Calculated properties

With r2SCAN+rVV10, we obtain for CsRb₃Np₂S₆ (C2/m) a mean Cs Bader volume of 35.3 Å^3, a mean Rb Bader volume of 29.3 Å^3, a mean Np Bader volume of 20.0 Å^3 and a mean S Bader volume of 34.0 Å^3.

With r2SCAN+rVV10, we obtain for Sr₄BiSbO (Cmcm) a mean Sr Bader volume of 20.5 Å^3, a mean Bi Bader volume of 58.4 Å^3, a mean Sb Bader volume of 57.0 Å^3 and a mean O Bader volume of 17.5 Å^3.

Calculations on HgIn₄I₂Cl₂ (C2/m) with r2SCAN+rVV10 yield a mean Hg Bader volume of 34.5 Å^3, a mean In Bader volume of 26.9 Å^3, a mean I Bader volume of 44.4 Å^3 and a mean Cl Bader volume of 31.6 Å^3.

Calculations on BiIn2Se4I (Pnma) with r2SCAN+rVV10 yield a mean Bi Bader volume of 25.1 Å^3, a mean In Bader volume of 18.7 Å^3, a mean Se Bader volume of 32.3 Å^3 and a mean I Bader volume of 44.8 Å^3.

Calculations on Ba4Pd3Ag (Pmm2) with DFT (r2SCAN) yield a mean Ba Bader volume of 30.3 Å^3, a mean Pd Bader volume of 33.6 Å^3 and a mean Ag Bader volume of 33.6 Å^3.

With r2SCAN+rVV10, we obtain for C₁₈H₁₂CrN₃O₂ (P1̄) a mean N Bader volume of 15.5 Å^3, a mean H Bader volume of 6.4 Å^3, a mean Cr Bader volume of 8.2 Å^3, a mean C Bader volume of 10.0 Å^3 and a mean O Bader volume of 15.1 Å^3.

Calculations on MgAg₂ (Cmcm) with DFT (r2SCAN) yield a mean Mg Bader volume of 6.3 Å^3 and a mean Ag Bader volume of 23.4 Å^3.

With DFT (r2SCAN), we obtain for La₂NbIr₄Si₃ (P4̄m2) a mean La Bader volume of 19.7 Å^3, a mean Nb Bader volume of 14.1 Å^3, a mean Ir Bader volume of 22.9 Å^3 and a mean Si Bader volume of 12.6 Å^3.